At the r2SCAN meta-GGA level, B4Zr3 (space group Immm) shows a unit cell volume (Z = 2) of 169.8 Å³ and a volume per atom of 12.13 Å³.
According to DFT (PBE), S3Se2Zn5 (space group R3m) has a unit cell volume (hexagonal axes) of 646.4 Å³, a number of formula units Z of 3 and a volume per atom of 21.55 Å³.